First-principles data

compound & space group & theory & result \\
\hline
Sc4Zn3CdSn4 & Imm2 & PET-MAD-S 1.6 (machine-learned potential) & unit-cell volume 485.7 Å³; number of atoms in the cell 24 \\
Mg3GaN3 & P4/mmm & HISS & unit-cell volume 83.55 Å³; number of formula units Z 1; volume per atom 11.94 Å³ \\
FeCoPtAu5 & Pmm2 & PBEsol & unit-cell volume (8 atoms) 123.4 Å³ \\
Sn5SSe3Te & R3m & SG4 & unit-cell volume (hexagonal axes) 788.0 Å³; number of formula units Z 3 \\